Simulation summary

Within r²SCAN, Ca2Pt4P3 (No. 119) is found to have a wavelength of the dip in reflectivity of 460 nm and a R_min at the reflectivity dip of 36 %.